DFT results

We ran r2SCAN on AgSb2As (P4mm) and found that its reflectivity (450 nm) is 71 %, its reflectivity (550 nm) is 84 %, its reflectivity (633 nm) is 82 % and its reflectivity (650 nm) is 82 %. We ran r2SCAN+rVV10 on Fm-3m Co(100) on R-3c ScBO3(10-14) and found that its shortest nearest-neighbor distance across the interface is 2.01 angstrom and its interface dipole potential is 0.47 eV. We ran r2SCAN with HSE06 band edges on an O self-interstitial in M-YTaO4 (C2/c) and found that its full width at half maximum of the emission band at 300 K for hole capture at charge -1 is 0.81 eV. We ran r2SCAN on RbVO3 (Pbcm) (at 300 K) and found that its median heat-carrier speed in the most thermally conductive direction is 3.2 km/s. When positive charge carriers (holes) in barite-type BaSeO4 is calculated with r2SCAN with spin–orbit coupling (remark: The holes are so heavy that they may hop rather than move in bands, which the calculation assumes), the peak relaxation-time-normalized power factor at 300 K is 10 ×10¹⁰ W/(m K² s), the peak relaxation-time-normalized power factor at 600 K is 13 ×10¹⁰ W/(m K² s) and the peak relaxation-time-normalized power factor at 900 K is 13 ×10¹⁰ W/(m K² s). When LaNiRhAsP (P4/nmm) is calculated with r2SCAN, the phosphorus 3p density of states at the Fermi energy per eV per phosphorus atom is 0.24. We ran AM05 on Sc4HfTiIr6 (C2/m) (remark: doubtful: it includes the strain energy of another functional's geometry) and found that its mixing enthalpy with respect to Cmmm Sc2HfIr3 and Cmmm Sc2TiIr3 is 4.186 meV per atom. We ran r2SCAN on DyCoGa5 (P4/mmm) and found that its G-modulus is 62.6 GPa, its tensile modulus is 155 GPa, its negative ratio of transverse to axial strain is 0.24, its density is 8.04 g/cm^3, its bulk modulus of elasticity is 98.5 GPa and its universal anisotropy factor A_U is 0.08.